First-principles data

r2SCAN+SOC run on Rb₇Au₅O₂ [Immm, no. 71] finished: magnitude of the valence-band spin splitting = 0.00 meV, α (VB spin splitting) = 0.00 eV Å, spin splitting ΔCB = 0.00 meV, k-linear conduction-band spin-splitting coefficient = 0.00 eV Å
r2SCAN+SOC run on Sr3Al2P4 [Pnnm] finished: magnitude of the valence-band spin splitting = 0.00 meV, α (VB spin splitting) = 0.00 eV Å, spin splitting ΔCB = 0.00 meV, k-linear conduction-band spin-splitting coefficient = 0.00 eV Å
r2SCAN+SOC run on Sr3CrN4 [Pbca] finished: magnitude of the valence-band spin splitting = 0.00 meV, α (VB spin splitting) = 0.00 eV Å, spin splitting ΔCB = 0.00 meV, k-linear conduction-band spin-splitting coefficient = 0.00 eV Å
r2SCAN+SOC run on C₁₄H₂₆N₄ [P-1, no. 2] finished: magnitude of the valence-band spin splitting = 0.00 meV, α (VB spin splitting) = 0.00 eV Å, spin splitting ΔCB = 0.00 meV, k-linear conduction-band spin-splitting coefficient = 0.00 eV Å
r2SCAN+SOC run on Cs₂Li₂B₂P₄O₁₅ [P-1, no. 2] finished: magnitude of the valence-band spin splitting = 0.00 meV, α (VB spin splitting) = 0.00 eV Å, spin splitting ΔCB = 0.00 meV, k-linear conduction-band spin-splitting coefficient = 0.00 eV Å
r2SCAN+SOC run on C₁₅H₁₅AsMoO₃Si [P-1, no. 2] finished: magnitude of the valence-band spin splitting = 0.00 meV, α (VB spin splitting) = 0.00 eV Å, spin splitting ΔCB = 0.00 meV, k-linear conduction-band spin-splitting coefficient = 0.00 eV Å
r2SCAN+SOC run on Cs5H2F3 [C2/m] finished: magnitude of the valence-band spin splitting = 0.00 meV, α (VB spin splitting) = 0.00 eV Å, spin splitting ΔCB = 0.00 meV, k-linear conduction-band spin-splitting coefficient = 0.00 eV Å
r2SCAN+SOC run on C₁₄H₁₃AgClN₅O₄ [P2₁/m, no. 11] finished: magnitude of the valence-band spin splitting = 0.00 meV, α (VB spin splitting) = 0.00 eV Å, spin splitting ΔCB = 0.00 meV, k-linear conduction-band spin-splitting coefficient = 0.00 eV Å
r2SCAN+SOC run on C7H18N2O6 [P21] finished: magnitude of the valence-band spin splitting = 0.00 meV, spin splitting ΔCB = 0.00 meV
r2SCAN+SOC run on Ba₂YInTe₅ [Cmc2₁, no. 36] finished: magnitude of the valence-band spin splitting = 0.00 meV, α (VB spin splitting) = 0.20 eV Å, spin splitting ΔCB = 11 meV, k-linear conduction-band spin-splitting coefficient = 0.58 eV Å
r2SCAN+SOC run on TlSnBr₃ [R3c, no. 161] finished: magnitude of the valence-band spin splitting = 43 meV, α (VB spin splitting) = 0.36 eV Å, spin splitting ΔCB = 17 meV
r2SCAN+SOC run on C13H14BrNO4 [C2] finished: magnitude of the valence-band spin splitting = 2 meV, spin splitting ΔCB = 0.00 meV